Calculated properties

NaIrF6 [R-3] by r2SCAN (remark: doubtful: the cells may be in different spin or electronic states, so their differences needn't come from the stated change) → shortest F–neighbor distance in the first coordination shell 1.889 Å, maximum first-shell F–neighbour separation r_max 1.889 Å